First-principles data

crystal; space group; case; theory; median mean free path of heat carriers [nm]; median group velocity of heat-carrying phonons [km s⁻¹]; median τph (heat carriers) [ps]
CoMn2S4; C2/m; at 300 K; r2SCAN meta-GGA; 5.1; 2.6; 1.9
SrMo₂O₁₆P₄; P2₁/c, monoclinic; calculated at 600 K; r2SCAN+U; 4.9; 2.7; 1.8
VMgO₃; Cmcm, orthorhombic; calculated at 300 K; r2SCAN+U; 67; 3.9; 14
manganese aluminum oxide spinel; -; calculated at 600 K; r2SCAN+U; 20; 4.1; 4.5
Mg(IO3)2; P21; at 600 K; r2SCAN meta-GGA; 10; 2.3; 4.3
SrGeOSe₂; P2₁2₁2₁, orthorhombic; calculated at 600 K; r2SCAN meta-GGA; 4.5; 1.6; 3.3
BaMg5As4; P-3m1; at 300 K; r2SCAN meta-GGA; 6.2; 2.1; 3.2
ZnV2O6; Pbcn; at 300 K; r2SCAN meta-GGA; 13; 3.4; 3.4
Cr₃GaZn₂Se₈; R3̄m, rhombohedral; calculated at 300 K; r2SCAN meta-GGA; 120; 2.6; 39
AlCo₂Si₂; P3̄m1, trigonal; calculated at 300 K; r2SCAN meta-GGA; 38; 4.2; 8.0
ordered W₀.₅Mo₀.₅Se₁.₅S₀.₅; P6̄m2, hexagonal; calculated at 600 K; r2SCAN+rVV10; 89; 2.8; 25
ordered Mg₀.₈Cd₀.₂S; I4̄m2, tetragonal; calculated at 300 K; r2SCAN meta-GGA; 38; 2.7; 15
AlCa₃N₃; P2₁/c, monoclinic; calculated at 600 K; r2SCAN meta-GGA; 8.3; 3.5; 1.8
ordered Sr₀.₈Ca₀.₂Te; I4/mmm, tetragonal; calculated at 600 K; r2SCAN+rVV10; 13; 1.8; 6.7
FeAl3; P42/mnm; at 300 K; r2SCAN meta-GGA; 46; 4.5; 9.5
tetragonal Cu₃YBa₂O₆; -; calculated at 300 K; r2SCAN meta-GGA; 9.6; 2.4; 5.5
CoBaP₂O₇; P1̄, triclinic; calculated at 600 K; r2SCAN+U; 6.6; 2.5; 2.5
C15 V₂Ta; -; calculated at 300 K; r2SCAN meta-GGA; 74; 2.4; 28
CaCo(CO3)2; R-3; at 600 K; r2SCAN+U; 7.8; 3.5; 1.9
UMgBa₃S₆; R3̄c, rhombohedral; calculated at 300 K; r2SCAN+rVV10; 42; 2.4; 16
CoSrP₂O₇; P2₁/c, monoclinic; calculated at 300 K; r2SCAN+U; 30; 2.8; 7.0
BiRuO4; C2/c; at 600 K; r2SCAN meta-GGA; 5.4; 2.1; 3.6
iron(III) tantalate; P2/c, monoclinic; calculated at 600 K; r2SCAN+U; 17; 2.9; 5.3
Al₂Se₂S; C2/m, monoclinic; calculated at 300 K; r2SCAN+rVV10; 52; 2.7; 17
MgAl2Te4; I-4; at 300 K; r2SCAN+rVV10; 73; 1.7; 37
Cu₃Sr₂O₅; Cmmm, orthorhombic; calculated at 600 K; r2SCAN meta-GGA; 8.7; 3.2; 2.6
Au2TeS; Cm; at 600 K; r2SCAN+rVV10; 12; 1.3; 9.4
VSiF₆; R3̄, rhombohedral; calculated at 300 K; r2SCAN+U; 36; 3.4; 9.2
LaNiTeO6; C2; at 600 K; r2SCAN+U; 11; 3.0; 3.8
Cu₃Tb₃Sb₄; I4̄3d, cubic; calculated at 300 K; r2SCAN meta-GGA; 33; 2.2; 11
GaSb3(PO4)6; R3; at 300 K; r2SCAN meta-GGA; 25; 3.3; 6.8
Sr₅BaO₆; C2/m, monoclinic; calculated at 300 K; r2SCAN meta-GGA; 56; 3.0; 16